At the LDA level, CuAu-ordered GaInP2 [P-4m2] shows a unit-cell volume of 89.02 Å³ and a number of formula units Z of 1.
According to r2SCAN, cubic Ag3NO4 [P-43m] has a unit-cell volume of 104.0 Å³ and a number of formula units Z of 1.
At the PBEsol level, monoclinic VTi3Si2Ge2 [Pm] shows a unit-cell volume of 117.4 Å³, a number of atoms in the cell of 8 and a volume per atom of 14.68 Å³.
At the MACE-MPA-0 (machine-learned potential) level, rhombohedral Ge2SSe [R-3m] shows a unit-cell volume (hexagonal axes, 12 atoms) of 257.3 Å³.
At the PET-MAD-S 1.6+D3(BJ) (machine-learned potential) level, cubic calcium silver antimonide Ca2AgSb [Fm-3m] shows a unit-cell volume of 416.9 Å³ and a number of atoms in the cell of 16.
According to TM, orthorhombic Al5As3Sb2 [Imm2] has a unit-cell volume of 499.6 Å³ and a number of formula units Z of 2.
At the r2SCAN level, BaN6 [Fddd] shows a unit-cell volume of 965.0 Å³, a number of atoms in the cell of 56 and a volume per atom of 17.23 Å³.
According to r2SCAN, Ti2AlC MAX phase [P63/mmc] has a unit-cell volume (8 atoms) of 110.9 Å³.